Within GGA-PBEsol, Sr2YO3 (space group C2/m) is found to have a volume of the unit cell of 184.8 Å³, a number of atoms in the cell of 12 and a volume per atom of 15.40 Å³.